Simulation summary

At the optPBE-vdW level, hexagonal tungsten monocarbide shows a cell volume V of 21.31 Å³ and a number of formula units Z of 1.

According to r2SCAN, La<sub>2</sub>Th in I4/mmm, #139 has a cell volume V (6 atoms) of 211.9 Å³.

According to r2SCAN, antifluorite K2O in Fm-3m has a cell volume V (12 atoms) of 258.7 Å³.

At the r2SCAN level, Na2UTe2O10 in C2/m, #12 shows a cell volume V (30 atoms) of 418.5 Å³ and a volume per atom of 13.95 Å³.

At the r²SCAN+D3(BJ) level, Hg2SeS in P21/m shows a cell volume V of 208.7 Å³ and a number of formula units Z of 2.

According to PBEsol, Pd<sub>7</sub>Au<sub>2</sub> in C2/m, #12 has a cell volume V of 271.3 Å³ and a number of atoms in the cell of 18.

At the r2SCAN level, LuTiNi<sub>2</sub>H<sub>6</sub> in Amm2, #38 shows a cell volume V of 152.4 Å³ and a number of atoms in the cell of 20.

According to r2SCAN, LiZn<sub>2</sub>GaAl in F222, #22 has a cell volume V (Z = 4) of 347.6 Å³ and a volume per atom of 17.38 Å³.